HfTiIr6 [Fm-3m]; AM05 (remark: doubtful: it includes the strain energy of another functional's geometry); energy of mixing from TiIr3 and HfIr3 in the Pm-3m structure: 17.53 meV/atom